PBE+D3(BJ) gives LiCu2SbI6 (space group P4/m) a unit-cell volume (Z = 1) of 348.3 Å³.
PBEsol+D3(BJ) predicts that Be1 Hg3 Mg3 Te7 (space group R3m, no. 160) has a unit-cell volume (hexagonal axes, 42 atoms) of 1326 Å³.
MACE-MPA-0+D3(BJ) (machine-learned potential) predicts that Li1 Na1 O1 (space group I4/mmm, no. 139) has a unit cell volume (Z = 8) of 360.6 Å³.
PET-OMat-S (machine-learned potential) gives monoclinic Cr3Te4 a volume of the conventional unit cell (Z = 2) of 348.3 Å³.
HSE06+D3 predicts that Ba1 In2 La2 Se7 (space group Pbam, no. 55) has a unit-cell volume (Z = 2) of 631.0 Å³.
GGA-PBEsol predicts that Si1 Ti1 (space group Cmmm, no. 65) has a unit cell volume (4 atoms) of 56.51 Å³.
EAM (force field) gives Au5 Cu3 (space group P4/mmm, no. 123) a volume of the conventional unit cell (8 atoms) of 120.6 Å³.
MACE-MPA-0 (machine-learned potential) gives Ga1 In1 N2 (space group Cm, no. 8) a unit-cell volume of 330.4 Å³ and a number of formula units Z of 6.
r²SCAN predicts that Cl1 I1 Sn1 Y2 (space group P2/m, no. 10) has a unit cell volume (10 atoms) of 334.9 Å³.
PBEsol+U gives Cd1 Pb3 Se3 Te1 (space group R3m, no. 160) a conventional cell volume (hexagonal axes, 24 atoms) of 735.8 Å³.
GGA-PBE gives FeTiTaO6 (space group P-421m) a volume of the unit cell of 199.3 Å³, a number of formula units Z of 2 and a volume per atom of 11.07 Å³.
GGA-PBEsol predicts that CrAg8 (space group I4/mmm) has a unit cell volume of 297.7 Å³, a number of formula units Z of 2 and a volume per atom of 16.54 Å³.
r2SCAN+rVV10 gives As4 Ba2 Ge1 (space group I-42d, no. 122) a cell volume (28 atoms) of 822.1 Å³ and a volume per atom of 29.36 Å³.
SevenNet-l3i5 (machine-learned potential) gives Al4 Cu5 Ni1 (space group P3m1, no. 156) a unit cell volume (Z = 1) of 133.0 Å³.
r2SCAN+D3 predicts that Ca1 I2 (space group P-3m1, no. 164) has a volume of the conventional unit cell of 121.4 Å³ and a number of formula units Z of 1.
PET-OMAD-S (machine-learned potential) gives Ga1 Mg1 O4 Sc1 (space group R3m, no. 160) a unit-cell volume (hexagonal axes) of 236.0 Å³ and a number of formula units Z of 3.